Calculated properties

| Formula | Symmetry | Functional | Remark | Result |
|---|---|---|---|---|
| cubic MgPtRhSc | F-43m, cubic | PET-OMAD-S (machine-learned potential) | - | unit cell volume (16 atoms) 251.4 Å³ |
| tetragonal FeLaNiSi2 | I-4m2, tetragonal | r2SCAN | - | cell volume (10 atoms) 166.6 Å³ |
| hcp Rh | - | PBEsol | doubtful | unit cell volume (2 atoms) 27.09 Å³ |
| monoclinic HfS6Zr2 | C2/m, monoclinic | PET-OMat-S+D3(BJ) (machine-learned potential) | - | cell volume V (18 atoms) 392.6 Å³ |
| orthorhombic B4Fe4Ga | Immm, orthorhombic | r2SCAN | - | unit cell volume (18 atoms) 156.4 Å³; volume per atom 8.690 Å³ |
| orthorhombic O9Re2V | Cmc2_1, orthorhombic | r²SCAN+U+rVV10 | - | unit cell volume (Z = 4) 714.7 Å³ |
| tetragonal Al2FeRh3 | P4/mmm, tetragonal | PBEsol | - | cell volume V (6 atoms) 78.43 Å³; volume per atom 13.07 Å³ |
| TaV2Si6 | C222 | r2SCAN | - | conventional cell volume (Z = 2) 237.7 Å³; volume per atom 13.20 Å³ |